Calculated properties

- Zr$_{6}$MnGe$_{2}$ (P$\bar{6}$2m, hexagonal): r2SCAN volume of the unit cell 181.5 Å³, number of atoms in the cell 9
- W$_{2}$CuCS$_{2}$ (P3m1, trigonal): TPSS volume of the unit cell 86.17 Å³, number of atoms in the cell 6
- CsAuO (Cmcm, orthorhombic): r2SCAN volume of the unit cell 369.2 Å³, number of formula units Z 4
- Cr$_{3}$MnGaSn (P4mm, tetragonal): PBEsol volume of the unit cell 76.94 Å³, number of atoms in the cell 6
- M'-YTaO4 (P2/c): PW91 volume of the unit cell (Z = 2) 150.2 Å³
- W$_{2}$CrZn$_{3}$Al$_{6}$ (P2$_{1}$/m, monoclinic): r2SCAN+rVV10 volume of the unit cell (24 atoms) 346.3 Å³
- Cs$_{3}$Bi$_{7}$Se$_{12}$ (Cm, monoclinic): r2SCAN+rVV10 volume of the unit cell 1451 Å³, number of formula units Z 2
- Rb$_{3}$AgO$_{2}$ (Ibam, orthorhombic): r2SCAN volume of the unit cell (24 atoms) 573.8 Å³, volume per atom 23.91 Å³
- AuInSe$_{2}$ (R$\bar{3}$m, rhombohedral): HSE06 volume of the unit cell (hexagonal axes, 12 atoms) 332.9 Å³, volume per atom 27.74 Å³
- KScO2 (P63/mmc): r2SCAN volume of the unit cell (8 atoms) 109.8 Å³, volume per atom 13.73 Å³
- Sc$_{8}$Te$_{9}$Se$_{3}$ (Pm, monoclinic): PET-MAD-S 1.6 (machine-learned potential) volume of the unit cell 519.1 Å³, number of formula units Z 1
- cubic CsPbBr3 (Pm-3m): r2SCAN+rVV10 volume of the unit cell (5 atoms) 203.6 Å³
- RbInS$_{2}$ (C2/c, monoclinic): vdW-DF3-opt2 volume of the unit cell 1883 Å³, number of formula units Z 16
- Cs$_{2}$CrCl$_{6}$ (Fm$\bar{3}$m, cubic): r2SCAN+U+rVV10 volume of the unit cell (Z = 4) 1025 Å³
- ZrIrP (P2$_{1}$/m, monoclinic): r2SCAN volume of the unit cell (Z = 6) 277.9 Å³
- Mo$_{4}$FeNiB$_{4}$ (C2/m, monoclinic): SevenNet-l3i5 (machine-learned potential) volume of the unit cell 208.2 Å³, number of atoms in the cell 20